Simulation summary

| crystal | space group | case | method | remark | result |
|---|---|---|---|---|---|
| tetragonal CaLaIn₂ | P4/mmm | - | r2SCAN | - | resistivity times mean free path along worst axis 22.4 ×10⁻¹⁶ Ω m² |
| rhombohedral Cs₄RbK₃H₈ | R3̄m | - | r2SCAN+rVV10 | - | energy above hull 18 meV/atom; cohesive energy 1.87 eV/atom; density 2.86 g/cm³ |
| hexagonal BaTl₂ | P6₃/mmc | - | r2SCAN with spin–orbit coupling | The undoped crystal's own electrons and holes change the coefficient by 10 μV/K or more up to 10²⁰ per cm³ at 300 K, up to 10²⁰ at 600 K and up to 10²¹ at 900 K, and the second set's often at heavier doping and lower temperature too. Those values, of which some even have their sign reversed, hang on the overlap, and on giving electrons and holes the same relaxation time. r2SCAN can close a real gap. HSE06 gives these bands no gap | undoped Seebeck coefficient (a, 300 K) 7 μV/K; undoped Seebeck coefficient (a, 600 K) -13 μV/K; undoped Seebeck coefficient (a, 900 K) -27 μV/K; undoped Seebeck coefficient (c, 600 K) -71 μV/K; undoped Seebeck coefficient (c, 900 K) -64 μV/K |
| monoclinic HfTi₂NiPd₃As₄ | Pm | - | r2SCAN | - | mean Bader basin volume (Hf) 13.4 Å³; mean Bader basin volume (Ti) 10.6 Å³; mean Bader basin volume (Ni) 13.1 Å³; mean Bader basin volume (Pd) 17.9 Å³; mean Bader basin volume (As) 20.2 Å³ |
| orthorhombic KCuZrSe₃ | Cmcm | nitrogen incorporated on the selenium sublattice (N_Se), site 8f at 0 0.38 0.55 | DD-RSH-CAM | - | transition level above valence band (0/-1) 0.00 eV; transition level below conduction band (0/-1) 1.26 eV |
| tetragonal Mn₄Fe₈AlB₄ | P4̄m2 | - | r2SCAN | - | net magnetic moment 1.71 μB/atom |
| rhombohedral HfNi₃ | R3̄m | - | r2SCAN with spin–orbit coupling | The undoped crystal's own electrons and holes change the coefficient by 10 μV/K or more up to 10²¹ per cm³ at 300 K, up to 10²¹ at 600 K and up to 10²¹ at 900 K, and the second set's often at heavier doping and lower temperature too. Those values, of which some even have their sign reversed, hang on the overlap, and on giving electrons and holes the same relaxation time. HSE06 gives these bands no gap | undoped Seebeck coefficient (a, 300 K) -3 μV/K; undoped Seebeck coefficient (a, 600 K) 3 μV/K; undoped Seebeck coefficient (a, 900 K) 11 μV/K; undoped Seebeck coefficient (c, 300 K) -38 μV/K; undoped Seebeck coefficient (c, 600 K) -40 μV/K; undoped Seebeck coefficient (c, 900 K) -31 μV/K |
| AlB3P3As | Pm | - | GFN1-xTB (tight binding) | - | lowest optical phonon at the zone centre (negative if imaginary) -47.10 cm⁻¹ |
| HfMnB4 | Cmmm | - | r2SCAN+DMFT at 600 K with a fixed double counting | with mostly assumed scattering | paramagnet's electronic thermal conductivity at 600 K by DMFT 27.2 W/(m K) |
| anti-CdCl2-type diyttrium carbide | - | - | PET-OMat-S (machine-learned potential) | - | lowest optical phonon at the zone centre (negative if imaginary) 130.2 cm⁻¹ |
| monoclinic Tl₂CeS₃ | C2/m | - | r2SCAN+rVV10 | - | elastic constant (C11) 72.1 GPa; elastic constant (C12) 30.3 GPa; elastic constant (C13) 30.4 GPa; elastic constant (C22) 62.6 GPa; elastic constant (C23) 27.0 GPa; elastic constant (C33) 60.6 GPa |
| La3B2C2N2 | C2/m | +1% biaxial strain in the (100) plane | WC | - | density of states within about 0.2 eV of the Fermi level 0.230 states/eV per atom |
| La₂Al₂Se | - | film, in (112̄0) orientation,, about 9 Å thick (on the ordered crystal's own axes) | HSE06 | - | computed band gap 0.00 eV |
| monoclinic Na₂Ca₃Br₈ | C2/m | at 300 K | r2SCAN+rVV10 | - | lattice thermal conductivity within one 100 nm grain (a) 0.41 W/(m K); lattice thermal conductivity within one 100 nm grain (b) 0.63 W/(m K); lattice thermal conductivity within one 100 nm grain (c) 0.72 W/(m K) |
| BaInGaF6 | P3m1 | - | r2SCAN with HSE06 band edges | - | n type limit below conduction band 3.01 eV |
| tetragonal CoPt₄ | I4/m | - | PBEsol | - | net magnetic moment 0.55 μB/atom |